Simulation summary

| formula | space group | system | method | remark | result |
|---|---|---|---|---|---|
| BaAl₂Se₄ | Cccm, #66 | at 600 K | r2SCAN+rVV10 | - | 50% thermal conductivity accumulation frequency 41 cm^-1; 90% thermal conductivity accumulation frequency 159 cm^-1 |
| Cu₂Mn₂O₇ | C2/c, #15 | - | r2SCAN+U | - | electron effective mass mn* (density of states) 3.4 m₀; effective density of states in the conduction band at 300 K 1.5e+20 cm⁻³; separation between the lowest conduction band and the next one of the same spin 0.05 eV; hole effective mass mp* 11 m₀; valence band DOS mass 14 m₀; NV (300 K) 1.3e+21 cm⁻³ |
| VPd₅ | Amm2, #38 | - | r2SCAN | - | 3d orbital population per V atom (occupied states) 3.7; normalized first moment of the occupied V 3d projected density of states about EF -2.10 eV; 4d orbital population per Pd atom (occupied states) 9.3; normalized first moment of the occupied Pd 4d projected density of states about EF -2.93 eV |
| KNd₂CuS₄ | Cmcm, #63 | - | r2SCAN | 4f levels left out | slope of Eg versus pressure -38.5 meV/GPa; calculated volume deformation potential of the band gap aV 2.00 eV; calculated aV (lowest direct gap) 1.65 eV; B 52.0 GPa |
| Pb₂PdBr₆ | P2₁/c, #14 | - | r2SCAN+rVV10 | - | vibrational contribution to the free energy at 50 K 16 meV per atom; vibrational contribution to the free energy at 100 K 7 meV per atom; vibrational contribution to the free energy at 200 K -26 meV per atom; vibrational contribution to the free energy at 298 K -71 meV per atom; vibrational contribution to the free energy at 600 K -253 meV per atom; vibrational contribution to the free energy at 1000 K -554 meV per atom |
| Sc₂TiN₃ | I4/mmm, #139 | - | r2SCAN with the coupling to phonons | - | linear specific heat coefficient at the r2SCAN level 4.55 mJ/(mol K²) |
| amorphous Al54La46 oxynitride with 14% N | - | - | r2SCAN+rVV10 | a learned potential made the glass; this method failed its lab check; its conductivities tend to be low | Allen–Feldman κ at 100 K 0.378 W/(m K); Allen–Feldman κ at 150 K 0.532 W/(m K); Allen–Feldman κ at 200 K 0.643 W/(m K); Allen–Feldman κ at 250 K 0.721 W/(m K); Allen–Feldman κ at 400 K 0.846 W/(m K); Allen–Feldman κ at 500 K 0.884 W/(m K) |
| Ti₄TaGe₃ | I4/mcm, #140 | - | r2SCAN | - | ρλ along the worst axis 32.0 ×10⁻¹⁶ Ω m² |
| MgCd4Te5 | I-4m2 | at 300 K | r2SCAN+rVV10 | - | wavenumber below which modes carry 50% of the heat in a polycrystal with 100 nm grains 32 cm^-1; wavenumber below which modes carry 90% of the heat in a polycrystal with 100 nm grains 87 cm^-1 |
| Ti₅PtZn₂ | I4/mmm, #139 | - | r2SCAN | - | Fermi-level DOS including spin-orbit effects 0.85 per eV per atom; SOC-corrected cohesive energy 4.30 eV atom⁻¹ |
| TiPtTe₄ | P2/m, #10 | - | r2SCAN+D3(BJ) | - | V/N 26.8 Å³/atom |
| YRhGe | Pnma | - | r2SCAN | - | R(450 nm) 43 %; R(550 nm) 47 %; R(633 nm) 43 %; R(650 nm) 42 % |
| Al₂Si₂O₇ | P2₁/c, #14 | (010) slab, 14.0 Å film | r2SCAN | - | surface ionisation energy 8.21 eV |
| CuNb2Se4S2 | C2/m | - | r2SCAN+rVV10 | - | G 19.8 GPa; elastic modulus (E) 51.3 GPa; Poisson ratio (ν) 0.29; ρ_calc 5.53 g cm⁻³; B 32.8 GPa; A^U 5.0 |
| LaPdSi | P-6m2, #187 | -2.4% uniaxial strain along [1-100] | PBEsol | - | DOS near EF (about ±0.2 eV) 0.761 states/eV per atom; average band velocity magnitude at EF 3.761 10⁵ m/s; energy difference ΔE with respect to the unstrained lattice 3.052 meV per atom; tension-positive uniaxial stress -1.887 GPa |
| P6₃/mmc NiAs(10-10) on F-43m AlAs(110) | - | - | r2SCAN+rVV10 | this method failed a lab check: work of separation | ideal work of separation 0.86 J/m2 |
| ordered AlAs₀.₅Sb₀.₅ | C2/m, #12 | Si-on-Sb substitution, 1 in 18 | optPBE-vdW | - | DOS near EF (about ±0.4 eV) 0.374 states/eV per atom |
| La2Li2HfZrPt4 | C222 | - | r2SCAN | - | DOS near EF (about ±0.2 eV) 0.645 states/eV per atom; Voigt–Reuss–Hill shear modulus 17.26 GPa; VRH Young's modulus 48.97 GPa; Poisson's ratio (Hill) 0.419; vL (polycrystal) 3.414 km/s; speed of sound (shear waves, polycrystal) 1.275 km/s |
| Pn-3m SiC2N4(100), distorted by relaxation, on Pm-3m RuAl(100) | - | - | r2SCAN+rVV10 | an idealized interface; this method failed its lab check | inverse interface capacitance (electronic response only) -7.4 m²/F; frozen-ion interfacial contribution to the equivalent oxide thickness -2.5 Å |
| Rb2U3TcO12 | R-3m | - | r2SCAN | - | net magnetization 0.17 μB/atom |
| Hf₂NbGe₆ | C222, #21 | - | r2SCAN | - | incompressibility 136 GPa |
| Ti3Rh2Au3 | P-62m | - | r2SCAN | - | mean Bader atomic volume of titanium 9.7 Å^3; mean Bader atomic volume of rhodium 18.5 Å^3; mean Bader atomic volume of gold 20.9 Å^3 |
| ordered Sr₀.₂₅Ca₀.₇₅HfO₃ | Pm, #6 | Nb-on-Hf substitution, site 2c at 0.49 0.25 0.96 | r2SCAN with HSE06 band edges | further charges may be stable | unpaired electron number in the q = +1 state 0.00; unpaired electron number in the q = 0 state 1; unpaired electron number in the q = -1 state 2; unpaired electron number in the q = -2 state 3 |
| Hg₂BeTe₃ | Cmc2₁, #36 | - | strained cells' levels (r2SCAN, without spin-orbit coupling) | - | conduction-band deformation potential 6.1 eV |